DFT results

Task: estimate the HSE06+D3 result for TeAsI (C2, monoclinic).
Answer: ΔE vs. P21/m order 85.69 meV per atom